DFT results

Calculations on RuRh (C2/m) with DFT-r2SCAN yield a volume of the conventional unit cell (Z = 12) of 326.6 Å³.
Calculations on Ni3In2Bi (P-6m2, no. 187) with DFT-PBEsol yield a volume of the conventional unit cell (6 atoms) of 105.4 Å³.